First-principles data

rhombohedral MgZn4S4Se (#160) by PET-MAD-S 1.6 (machine-learned potential) -> unit cell volume (hexagonal axes) 624.0 Å³, number of formula units Z 3
Rb2GeSe3 (C2/m) by DFT-PBE -> unit cell volume (Z = 4) 882.2 Å³
triclinic MgSc2WTe6 (#1) by r2SCAN+rVV10 -> unit cell volume 2296 Å³, number of atoms in the cell 80
orthorhombic Ba2SnGeO6 (#62) by DFT (r2SCAN) -> unit cell volume 644.0 Å³, number of formula units Z 4
Ti4PdS8 (I-4m2) by DFT (r2SCAN) -> unit cell volume 502.4 Å³, number of atoms in the cell 26, volume per atom 19.32 Å³
triclinic Bi4O7 (#2) by HSEsol -> unit cell volume 333.1 Å³, number of formula units Z 2
rock-salt PbTe by DFT-PBEsol -> unit cell volume (Z = 4) 267.3 Å³
Cd3Y3Au2Ag (P-62m) by DFT (r2SCAN) -> unit cell volume (9 atoms) 203.7 Å³, volume per atom 22.63 Å³
monoclinic Ti4Mo (#11) by EAM (force field) (remark: doubtful: it relaxed to a cell whose proportions differ from the given one's by over 8%) -> unit cell volume 172.9 Å³, number of atoms in the cell 10
K4BaBi2 (Pmm2) by DFT (r2SCAN) -> unit cell volume (Z = 1) 310.0 Å³
rhombohedral RbNa2Au3Bi2 (#166) by hybrid DFT (HSE06) -> unit cell volume (hexagonal axes) 690.5 Å³, number of atoms in the cell 24
cubic La4O (#221) by TM -> unit cell volume 137.7 Å³, number of atoms in the cell 5